DFT results

PET-MAD-S 1.6 (machine-learned potential) run on tetragonal CdSnSTe in No. 123 finished: G_Hill = 26.92 GPa, E_Hill = 69.10 GPa, C11 = 75.00 GPa, C12 = 44.56 GPa, C13 = 27.67 GPa, C33 = 135.4 GPa
r2SCAN run on hexagonal BaCuO2 in No. 194 finished: atomic volume = 21.9 A^3/atom
HSE06 run on monoclinic Li3NdPm2Te6 in No. 12 (remark: 4f levels left out) finished: computed bandgap energy = 1.33 eV
r2SCAN with HSE06 band edges run on tetragonal PbTiO3, Pb_i, under the most favorable growth conditions for the defect (remark: further charges may be stable) finished: defect formation energy at the valence band maximum (q = +4) = -0.34 eV, defect formation energy at the valence band maximum (q = +2) = 1.72 eV, defect formation energy at the valence band maximum (q = +1) = 4.39 eV, defect formation energy at the valence band maximum (q = 0) = 7.14 eV
r2SCAN+rVV10 run on Hf2Ni2AlSb in I-42d, (010) surface, 10.5 Å film finished: surface ionization potential = 4.16 eV
HSE06 run on tetragonal MoPt4 in No. 87, +1% (001) biaxial strain finished: lowest ω_opt(Γ) (< 0 if imaginary) = 111.0 cm⁻¹
r2SCAN run on hafnon (HfSiO4), V_Hf-F_O pair finished: metastable charge-state transition level (0/-) referenced to the VBM = 0.57 eV, metastable charge-state transition level (-/2-) referenced to the VBM = 0.94 eV, metastable charge-state transition level (2-/3-) referenced to the VBM = 1.06 eV
HSE06 run on orthorhombic ScSnS2Br in No. 62 finished: computed minimum direct energy gap = 2.49 eV, computed energy gap including spin-orbit interaction = 2.49 eV
r2SCAN+rVV10 run on Si29.6La5.1Al1.8O51.4N12.1 glass (remark: a learned potential made the glass; this method failed its lab check; its conductivities tend to be low) finished: Allen–Feldman κ at 100 K = 0.389 W/(m K), Allen–Feldman κ at 150 K = 0.560 W/(m K), Allen–Feldman κ at 200 K = 0.685 W/(m K), Allen–Feldman κ at 250 K = 0.776 W/(m K), Allen–Feldman κ at 400 K = 0.940 W/(m K), Allen–Feldman κ at 500 K = 0.999 W/(m K)
r2SCAN+rVV10 run on monoclinic AgTeSe3 in No. 12 finished: Se 4p orbital occupancy per atom = 4.3, occupied Se 4p band center relative to the Fermi level = -3.60 eV
rev-vdW-DF2 run on monoclinic TlNbOBr4 in No. 5, +3.6% shear, axes [010] and [100] finished: E_strain = 1.340 meV atom⁻¹, shear stress σ_s = 0.429 GPa
r2SCAN run on Na2Li2TcO4 in C2/m finished: principal EFG component V_zz at the Na site = 1.94 ×10²¹ V/m², η of the EFG at Na = 0.35, unsigned quadrupole coupling constant (QCC) of Na = 4.89 MHz, frequency of the uppermost Na NQR line = 2.49 MHz, principal EFG component V_zz at the Li site = 0.122 ×10²¹ V/m², η of the EFG at Li = 0.24
r2SCAN run on cubic Mg2Hg2OF6 in No. 227 finished: first-order pressure coefficient of the electronic gap = 15.0 meV/GPa, computed derivative of the band gap with respect to ln V = -1.64 eV, computed direct band gap deformation potential ∂E_g,dir/∂ln V = -1.53 eV, bulk modulus of elasticity = 110 GPa
r2SCAN run on orthorhombic Sc4Hf2Zr in No. 71 finished: total spin magnetic moment with spin-orbit coupling = 1.04 μB per formula unit
HSE06+D3(BJ) run on InGa2Te3 in C2/m finished: computed bandgap energy = 1.61 eV
r2SCAN+DMFT at 600 K with a fixed double counting, paramagnetic run on Pd3Au8 in C2/m finished: computed paramagnetic-phase band gap from dynamical mean-field theory = 0.0 eV, mass enhancement m*/m from DFT+DMFT = 1.00, coefficient of the T-linear electronic heat capacity per formula unit in DMFT = 6.1 mJ/(mol K²), largest instantaneous local magnetic moment along one axis from DMFT = 0.57 μ_B, largest screened local moment along one axis from paramagnetic DMFT = 0.00 μ_B
r2SCAN+U run on MnCrF5 in C2/c finished: pressure coefficient of the highest-frequency mode = 7.3 cm-1/GPa, Grueneisen coefficient of the highest-lying vibrational mode = 1.00, modulus of volume elasticity = 86 GPa
r2SCAN run on Zn4S3Te in P-4m2 finished: lowest ω_opt(Γ) (< 0 if imaginary) = 57.02 cm⁻¹, mean phonon thermal conductivity κ_ph at a temperature of 300 K = 12.96 W/(m K), lattice thermal conductivity perpendicular to the c axis at room temperature = 14.67 W/(m K), lattice thermal conductivity in the c direction at room temperature = 9.526 W/(m K), mean κ_lat of the monoisotopic crystal at room temperature = 13.60 W/(m K)
HSE06 + SOC run on orthorhombic In5S5Br in No. 31, CB electrons finished: 900 K Seebeck coefficient when doped to 1e+18 carriers per cubic centimeter = -638 μV K⁻¹, 900 K Seebeck coefficient when doped to 1e+19 carriers per cubic centimeter = -440 μV K⁻¹, 900 K Seebeck coefficient when doped to 1e+20 carriers per cubic centimeter = -244 μV K⁻¹, 900 K Seebeck coefficient when doped to 1e+21 carriers per cubic centimeter = -76 μV K⁻¹
r2SCAN+rVV10 run on rhombohedral NaTlCl2 in No. 166 finished: energy separation between the two highest valence bands = 1.12 eV
r2SCAN run on tetragonal Cu4AgAu5 in No. 123 finished: heat of formation = -0.06 eV atom⁻¹
MACE-MPA-0 (machine-learned potential) run on Sc2InGaO6 in R3, R3 order with 33% unlike pairs finished: atomic volume = 12.6 A^3/atom
r2SCAN run on triclinic Rb2Cu(H2P2O7)2·2H2O in No. 2 finished: C45 = -0.4 GPa, C46 = 0.7 GPa, C56 = 0.7 GPa
HSE06 run on orthorhombic Rb3AuCl2 in No. 71 finished: computed bandgap energy = 3.76 eV
HSE06 run on La3AgSiS7 in P63, Ag on La's site (remark: further charges may be stable) finished: charge-state transition level (0/-) referenced to the VBM = 0.55 eV, charge-state transition level (0/-) under the CBM = 2.25 eV, charge-state transition level (-/2-) referenced to the VBM = 0.86 eV, charge-state transition level (-/2-) under the CBM = 1.94 eV
r2SCAN run on tetragonal ThGeS in No. 139 finished: interband imaginary permittivity ε″ at 0.5 eV = 23, interband imaginary permittivity ε″ at 0.75 eV = 5.8, interband imaginary permittivity ε″ at 1 eV = 3.5, interband imaginary permittivity ε″ at 1.25 eV = 7.7, interband imaginary permittivity ε″ at 1.5 eV = 8.5, interband imaginary permittivity ε″ at 2 eV = 8.4
rVV10 run on monoclinic C7H5P in No. 7 (remark: doubtful) finished: harmonic mean of the directional hole effective masses = 2.511 m_0
r2SCAN+rVV10 run on hexagonal ordered Ba0.5Sr0.5As in No. 189 finished: electron effective mass = 0.22 m_0
r2SCAN run on orthorhombic Sc3Pd4In4 in No. 71 finished: heat of formation = -0.69 eV atom⁻¹
r2SCAN run on InGa in C2/m finished: optical reflectivity R at 450 nm = 84 %, optical reflectivity R at 550 nm = 83 %, optical reflectivity R at 633 nm = 81 %, optical reflectivity R at 650 nm = 80 %
r2SCAN+rVV10 run on tetragonal BaCuAsS4 in No. 82 finished: incompressibility = 33 GPa
r2SCAN run on ZnAl4As4S in R3m finished: atomic volume = 22.3 A^3/atom